Calculated properties

Task: estimate the r2SCAN+rVV10 result for La2Ge5 [Cmmm].
Answer: total magnetic moment 0.00 μB/formula unit

Q: What does r²SCAN give for TiCuGa2 [P4/mmm]?
A: The net moment per formula unit is 0.00 μB.

Q: What does r2SCAN+D4 give for CdCl$_{2}$ [P$\bar{3}$1m]?
A: The magnetic moment per formula unit is 0.00 μB.

Task: estimate the HSE06 result for Tb$_{2}$B [R$\bar{3}$m] (remark: another spin order may be lower).
Answer: net magnetic moment 13.98 μB per formula unit

Task: estimate the RPBE result for MnGeO$_{4}$ [Cmmm] (remark: not the ground state).
Answer: total magnetic moment 3.00 μB/formula unit

Q: What does r²SCAN give for Cu$_{2}$IrLa$_{4}$Si$_{3}$HCl [R3m]?
A: The total magnetic moment is 0.44 μB/formula unit.

Q: What does r2SCAN+rVV10 give for TiCd3 [P-6m2]?
A: The total spin moment is 1.42 μB per formula unit.

Task: estimate the r²SCAN result for Li2BaEuF6 [Fm-3m].
Answer: total magnetic moment 7.0 μB/formula unit

Task: estimate the r2SCAN+U result for WCeO$_{4}$Cl [Pc].
Answer: net moment per formula unit 0.50 μB

Task: estimate the r²SCAN result for AlMn$_{2}$La$_{2}$Na$_{2}$O$_{10}$ [I4mm].
Answer: net magnetic moment 0.00 μB per formula unit

Task: estimate the r²SCAN result for GaTlF$_{4}$ [I4/mcm].
Answer: net moment per formula unit 0.00 μB

Task: estimate the sX-LDA result for Ba2ErSbO6 [Fm-3m] (remark: other calculations of this phase find no net moment).
Answer: total spin moment per formula unit 3.0 μB

Task: estimate the r2SCAN+rVV10+SOC result for VWS2Te2 [#187] (remark: another spin order may be lower).
Answer: total spin moment 1.12 μB/formula unit

Q: What does r²SCAN give for Ta3Cr2Ru [P4/mmm]?
A: The M$_{tot}$ per f.u. is 0.84 μB.

Q: What does MS0 give for CrTi$_{2}$ScO$_{6}$ [R3] (remark: doubtful; another spin order may be lower)?
A: The magnetic moment is 3.0 μB per formula unit.

Q: What does r2SCAN+rVV10 give for L12 Ni$_{3}$Fe?
A: The M$_{tot}$ per f.u. is 5.25 μB.

Task: estimate the r2SCAN+rVV10 result for MoWSi$_{4}$N$_{8}$ [P$\bar{6}$m2].
Answer: net magnetic moment 0.00 μB per formula unit

Task: estimate the r2SCANh result for alpha-V$_{2}$Zn$_{3}$O$_{8}$.
Answer: total spin moment 0.00 μB/formula unit

Task: estimate the PBE+U result for Cr$_{6}$Sr$_{2}$BaO$_{12}$ [P$\bar{6}$] (remark: another spin order may be lower).
Answer: magnetic moment 18.00 μB per formula unit

Task: estimate the HSE12 result for CrSbS3 [Pnma].
Answer: total spin moment 3.0 μB/formula unit

Task: estimate the AM05 result for RhBaSO$_{6}$ [P312].
Answer: total spin moment per formula unit 0.00 μB

Q: What does HSE06 give for MnGaVO$_{8}$As [P1] (remark: the magnetic order is undecided)?
A: The total magnetic moment per formula unit is 4.00 μB.

Q: What does r²SCAN give for PdCrTi$_{2}$ [Fm$\bar{3}$m]?
A: The net moment per formula unit is 0.00 μB.

Task: estimate the r2SCAN+rVV10 result for FeFr$_{3}$F$_{6}$ [Fm$\bar{3}$m] (remark: other calculations of this phase find no net moment).
Answer: net moment 5.0 μB/formula unit

Q: What does r²SCAN give for BeCu$_{2}$ [P$\bar{3}$m1]?
A: The total spin moment is 0.00 μB/formula unit.

Task: estimate the r²SCAN result for USiS [P4/nmm] (remark: other calculations of this phase find no net moment).
Answer: net magnetic moment 2.27 μB per formula unit

Task: estimate the GGA-PBEsol result for In$_{3}$Sc$_{7}$S$_{12}$ [P$\bar{1}$].
Answer: net magnetic moment 0.00 μB per formula unit

Task: estimate the r²SCAN result for FePtSb2Te2 [P21].
Answer: magnetic moment 0.00 μB per formula unit

Task: estimate the r²SCAN result for Ta$_{2}$Sc$_{2}$N [P4/nmm] (remark: the magnetic order is undecided).
Answer: total spin moment 0.24 μB/formula unit

Task: estimate the HSE06 result for Sn$_{6}$Ru$_{5}$Mn [C2/m] (remark: another spin order may be lower).
Answer: net magnetic moment 7.07 μB per formula unit

Q: What does r²SCAN give for Hg2PCl2 [P21/c]?
A: The magnetic moment per formula unit is 0.00 μB.

Task: estimate the GGA-PBE result for VTi$_{3}$O$_{8}$ [Cm] (remark: another spin order may be lower).
Answer: M$_{tot}$ per f.u. 1.00 μB